Task: estimate the r²SCAN result for Sc3ZrN3 [I-43m].
Answer: unit-cell volume (56 atoms) 747.6 Å³

Task: estimate the r2SCAN+rVV10 result for Re2S2Se2Te2W [P3m1].
Answer: unit cell volume 382.4 Å³ and number of atoms in the cell 18